Calculated properties

Li2YScSe4 (P2/m) was studied in r²SCAN, where its volume of the unit cell equals 175.4 Å³ and its number of atoms in the cell equals 8. Be3CdS2Te2 (R3m) was studied in PBEsol+D3(BJ), where its cell volume (hexagonal axes) equals 481.3 Å³ and its number of atoms in the cell equals 24. Within GFN1-xTB (tight binding), GaAl2PAs2 (Cm) is found to have a cell volume V of 265.0 Å³ and a number of atoms in the cell of 12. C10H6Br2N2O4 (P-1) was studied in r2SCAN+D3(BJ), where its unit cell volume (24 atoms) equals 291.5 Å³ and its volume per atom equals 12.14 Å³. DyGaH4F2 (I4/mmm) was studied in GGA-PBEsol, where its cell volume equals 242.2 Å³ and its number of atoms in the cell equals 16. Within PET-OMat-S (machine-learned potential), Ge2STe (R-3m) is found to have a volume of the unit cell (hexagonal axes) of 281.3 Å³, a number of formula units Z of 3 and a volume per atom of 23.44 Å³. Within MACE-MPA-0+D3(BJ) (machine-learned potential), InGeS3 (C2/m) is found to have a unit-cell volume (Z = 4) of 460.7 Å³. Within r²SCAN, UNiSb2 (P4/nmm) (remark: not the ground state; doubtful) is found to have a volume of the unit cell of 178.4 Å³, a number of formula units Z of 2 and a volume per atom of 22.30 Å³. ZnB2Se4 (I-4) was studied in GGA-PBEsol, where its unit-cell volume (Z = 2) equals 255.1 Å³. Within r2SCAN+rVV10, LaCuSe2 (P21/c) is found to have a unit cell volume of 367.2 Å³, a number of formula units Z of 4 and a volume per atom of 22.95 Å³. Ba2TlTaO6 (Fm-3m) was studied in r2SCANh, where its unit cell volume equals 595.2 Å³ and its number of formula units Z equals 4. CrIr2Zn (Cmmm) was studied in HSE, where its unit cell volume (8 atoms) equals 105.5 Å³ and its volume per atom equals 13.19 Å³. bornhardtite (Co3Se4) was studied in GGA-PBE, where its conventional cell volume equals 953.7 Å³ and its number of formula units Z equals 8. Rb2SrZn2Se3S (Cm) was studied in r²SCAN, where its unit-cell volume (18 atoms) equals 525.1 Å³. Within rev-vdW-DF2, HfVS2Te2 (P2/m) is found to have a volume of the unit cell of 139.6 Å³, a number of formula units Z of 1 and a volume per atom of 23.27 Å³. Within optB88-vdW, TiRu2IrAl2 (Cmmm) is found to have a unit cell volume of 169.4 Å³ and a number of formula units Z of 2.